Crystal, Space group, Case, Functional, Remark, Result
BaBi₂B₄O₁₀, P2₁/c, -, DFT (r2SCAN), -, DOS effective mass md* of the conduction band 2.5 m_0; NC (300 K) 1e+20 cm⁻³; energy offset of the second conduction band from the first 0.04 eV; hole mass 3.8 m_0; hole density-of-states effective mass 7.2 m_0; effective density of states for holes at T = 300 K 4.8e+20 cm⁻³
double perovskite La₂ZnTiO₆, -, vanadium-for-Zn substitution, r2SCAN with HSE06 band edges, further charges may be stable, transition level ε(+3/+2) measured from the VBM 1.99 eV; transition level ε(+3/+2) measured down from the CBM 2.70 eV; transition level ε(+2/+1) measured from the VBM 2.63 eV; transition level ε(+2/+1) measured down from the CBM 2.06 eV; transition level ε(+1/0) measured from the VBM 3.21 eV; transition level ε(+1/0) measured down from the CBM 1.48 eV